First-principles data

Q: What does PBE+U give for Ba3NiNb2O9 (space group P-3m1)?
A: The volume of the unit cell is 210.6 Å³ and the number of formula units Z is 1.

Q: What does r2SCAN meta-GGA give for Hg1 Te6 Zn5 (space group #156)?
A: The unit cell volume (Z = 1) is 355.8 Å³.